Calculated properties

LaSbO4 (C2/c) / r²SCAN+D4 / lowest optical-branch frequency at the BZ center (negative for an imaginary mode) 98.11 cm-1 / mean electronic dielectric constant ε∞ 4.065 / direction-averaged n(0) 2.016